In3Ga2AlSb6 [C222, No. 21] by PET-OMAD-S (machine-learned potential) => B_0 43 GPa
ReI3 (rhenium triiodide) [P2_1/m, No. 11], F substitutional on I, position 2e, fractional coordinates 0.46, 0.25, 0.56, with the crystal's decomposition phases as atomic reservoirs by r2SCAN+rVV10 with HSE06 band edges => ΔH_f (E_F = E_VBM + E_g/2) 0.32 eV
Gd3ZrO [Pm-3m, No. 221] by DFT (r2SCAN) => reflectivity at 450 nm 52 %, reflectivity at 550 nm 55 %, reflectivity at 633 nm 56 %, reflectivity at 650 nm 56 %
AlBAs2 [R3m, No. 160], uniaxial [1-100] strain of -3%, laterally clamped by DFT-PBEsol => E_strain 8.969 meV/atom, uniaxial stress σ (positive in tension) -5.298 GPa
tetragonal GeO2 (100)/ScTaO4 (110) heterostructure by r2SCAN+rVV10 with HSE06 band edges => valence band lineup (GeO2 measured from ScTaO4) 0.720 eV, conduction band lineup (GeO2 measured from ScTaO4) -1.32 eV
RbHB2P2O9 [P2_1/c, No. 14], for T = 300 K by DFT (r2SCAN) => median speed of heat-carrying phonons 1.6 km s⁻¹
UAu2Sn [I4/mmm] by DFT (r2SCAN) => computed E_g (with SOC) 0.00 eV
C13H13F2NO5 [P-1, No. 2] by r2SCAN+rVV10 shifted to the HSE06 gap => absorption threshold for vertical transitions at α = 1 μm⁻¹ 3.33 eV, computed offset of the absorption onset above the band gap 0.09 eV, absorption threshold for vertical transitions at α = 10 μm⁻¹ 3.34 eV, linear absorption coefficient (direct transitions, 589 nm) 0.00 per μm, ideal solar conversion efficiency of a 0.5 micron thick PV cell without phonon-assisted absorption 1.9 %
Sc2Pt2Ga [Immm] by DFT (r2SCAN) => electron occupation of the 4p subshell per gallium atom 2.6, E_F-referenced center of mass of the occupied Ga 4p partial DOS -3.31 eV
Ca2Mg2CuP3 [P6_3/mmc, No. 194], for T = 600 K by DFT (r2SCAN) => median mean free path of heat-carrying phonons 8.3 nm, median speed of heat-carrying phonons 2.9 km s⁻¹, median lifetime of heat-carrying phonons 3.2 ps
ScCrFe [C2/m] by DFT (r2SCAN) => magnetic moment 0.55 μ_B/atom
CoPdP [P4/nmm, No. 129] by DFT (r2SCAN) => σ_abs/V for a small spherical nanoparticle in water at λ = 400–700 nm 14 μm²/μm³, σ_abs/V for a small spherical nanoparticle in water at λ = 700–1350 nm 5.6 μm²/μm³
Rh2MoAl [P4/mmm, No. 123] by DFT (r2SCAN) => V/N 13.8 Å³/atom
Cu4GeS4 [P21/c] by DFT (r2SCAN) => energy separation ΔE to the next valence band 0.02 eV
GaAs covered by a-ZrO2 by r2SCAN with hybrid band edges (remark: a learned potential made the glass; this method failed its lab check) => conduction band offset (ZrO2 relative to GaAs) 1.472 eV, valence band offset (hole barrier) 2.744 eV
Ta3Cr3N [Fd-3m, No. 227] by DFT (r2SCAN) => per-axis rms displacement of Ta atoms from equilibrium at 0 K 0.027 Å, per-axis rms displacement of Cr atoms from equilibrium at 0 K 0.038 Å, per-axis rms displacement of N atoms from equilibrium at 0 K 0.048 Å
orthorhombic cesium sulfate, Cs-site vacancy, Wyckoff position 4c at (0.33, 0.25, 0.91), growth conditions giving the defect its lowest formation energy by r2SCAN with HSE06 band edges (remark: further charges may be stable) => ΔH_f (E_F = E_VBM + E_g/2) -0.95 eV
NbPd5P [P4/mmm, No. 123] by DFT (r2SCAN) => G 47.5 GPa, Young's modulus of elasticity 132 GPa, Poisson's ratio σ 0.38, D_calc 10.2 g/cm3, B 191 GPa, A_U 0.71
MnTiS3 [R-3, No. 148] by DFT (r2SCAN) (remark: without LO-TO splitting) => ω_max(Γ) 345 1/cm
Ir2Cu2Rh [C2/m, No. 12] by PET-OMat-S (machine-learned potential) => B_0 224 GPa
LaYSb [P4/nmm, No. 129] by hybrid DFT (HSE06) => elastic modulus C33 137.7 GPa, elastic modulus C44 32.39 GPa, Poisson's ratio (Hill) 0.238, longitudinal sound speed in the polycrystalline material 4.249 km s⁻¹, transverse sound velocity v_t of the polycrystalline aggregate 2.492 km s⁻¹, θ_D from the mean sound velocity 261.4 K
Rb4Ce3YS8 [R-3m, No. 166] by r2SCAN+rVV10 => magnetic moment 0.06 μ_B/atom
monolayer WS2 on Mg(0001) by r2SCAN+rVV10 => rigid work of separation 0.497 J/m^2, interfacial spacing 2.74 Å, contact work function 3.96 eV, change in vacuum level upon adsorption of the 2D material 0.390 eV
BeGeP2 [Pmma] by Boltzmann equation in r2SCAN (remark: without scattering by electrons) => κ_L anisotropy (max/min) at 300 K from the r²SCAN phonon BTE 2.48, r2SCAN BTE phonon thermal conductivity κ_ph in the direction of poorest heat conduction at 300 K 25.99 W/(m·K), r2SCAN direction-averaged lattice thermal conductivity κ_L at 300 K 50.8 W/(m·K)
ZnPtTeO6 [P4_2nm, No. 102] by DFT (r2SCAN) => electron occupation of the 5p subshell per tellurium atom 1.3, centre of gravity of the occupied Te 5p states with respect to the top of the valence band -6.50 eV, electron occupation of the 2p subshell per oxygen atom 5.0, centre of gravity of the occupied O 2p states with respect to the top of the valence band -3.79 eV
GaC4N2H4Cl3 [C2/c, No. 15] by r2SCAN+rVV10 => zz component of the Ga electric-field-gradient tensor in its principal axis system 4.06 ×10²¹ V/m², η of the EFG at Ga 0.34, modulus of the gallium nuclear quadrupole coupling e²Qq/h 16.8 MHz, highest nuclear quadrupole resonance frequency of gallium 8.56 MHz, zz component of the N electric-field-gradient tensor in its principal axis system -6.91 ×10²¹ V/m², η of the EFG at N 0.44
gamma-zinc phosphate, for T = 300 K by DFT (r2SCAN) => median mean free path of heat-carrying phonons 5.3 nm, median speed of heat-carrying phonons 2.3 km s⁻¹, median lifetime of heat-carrying phonons 2.1 ps
ordered InAs0.5P0.5 [I-42d, No. 122], antisite P on the As sublattice, optimal growth conditions for forming the defect by r2SCAN+rVV10 with HSE06 band edges => ΔH_f (E_F = E_VBM + E_g/2) 0.04 eV
K6Au2ICl3 [C2/m, No. 12] by r2SCAN+rVV10 => computed VBM–CBM gap 3.26 eV
InS (indium monosulfide) [Pnnm, No. 58] by DFT (r2SCAN) => formation energy -0.71 eV per atom; vs experiment: formation enthalpy = -138.1 kJ/mol (298.15 K)
P21/m MoTe2(001) on P42/ncm AuI(001) by r2SCAN+rVV10 with HSE06 band edges (remark: this method failed a lab check: a barrier's change between two metals on one substrate) => φ_Bn 1.72 eV, φ_Bp 0.38 eV
Ta2NbWRu2 [Cmmm, No. 65], at 5 gigapascals by MACE-MPA-0 (machine-learned potential) => V/N 16.0 Å³/atom